Q: What does GGA-PBEsol give for La4PdNiO8 (space group C2/m) (remark: not the ground state)?
A: The total spin moment is 1.16 μB per formula unit.

Task: estimate the r2SCAN meta-GGA result for Na2LiAs (space group F-43m, No. 216).
Answer: total spin moment 0.00 μB per formula unit

Task: estimate the r²SCAN+rVV10 result for Cs3Sc8Zr4O8N8 (space group R-3m, No. 166).
Answer: total spin moment 0.00 μB per formula unit

Task: estimate the r2SCAN meta-GGA result for CrHfF6 (space group I4/mmm, No. 139).
Answer: total spin moment 0.00 μB per formula unit

Task: estimate the r2SCAN meta-GGA result for Ac3GaO6 (space group P21/c, No. 14).
Answer: total spin moment 0.00 μB per formula unit

Task: estimate the r2SCAN meta-GGA result for FeVO4 (space group Cc, No. 9).
Answer: total spin moment 0.00 μB per formula unit

Task: estimate the DFT-LDA result for PbMn2O6 (space group P-31m, No. 162) (remark: not the ground state).
Answer: total spin moment 5.78 μB per formula unit

Task: estimate the r2SCAN meta-GGA result for Fe4Ni2Pt (space group I4/mmm, No. 139) (remark: the magnetic order is undecided).
Answer: total spin moment 13.76 μB per formula unit

Q: What does BLYP give for Ba2CoZnSe6 (space group Fm-3m, No. 225) (remark: another spin order may be lower)?
A: The total spin moment is 1.53 μB per formula unit.

Task: estimate the r2SCAN meta-GGA result for ScFe4Si2 (space group Pnnm, No. 58).
Answer: total spin moment 0.00 μB per formula unit

Q: What does r2SCAN meta-GGA give for Ti15MnC10 (space group R3m, No. 160)?
A: The total spin moment is 0.00 μB per formula unit.

Q: What does r2SCAN meta-GGA give for LuTa3N4 (space group P63/mmc, No. 194)?
A: The total spin moment is 0.00 μB per formula unit.